With r2SCAN, we obtain for ZrSi on Si(001), with segregated Sb an interface energy of 1.59 J/m².
With r2SCAN, we obtain for the interface between W₂B and β-Ga₂O₃(001) an interface energy of 2.55 J/m².